Within DFT-r2SCAN, tetragonal Ti2Pt2InSb (I-42d, No. 122) is found to have a k²_max (thickness-shear mode) of 1.8 %, a maximum clamped-film piezoelectric constant e31,f of 0.58 C/m2 and an energy harvesting figure of merit in the optimum orientation of 1.5 GPa.
The Ga_Sn defect (next to 3 Mg and 6 Yb) in trigonal YbMgSn (P31m, No. 157) (1 in 9) was studied in DFT-HSE06 (remark: 4f levels left out), where its computed largest energy gap near the Fermi level equals 0.246 eV and its computed HOMO-LUMO gap equals 0.000 eV.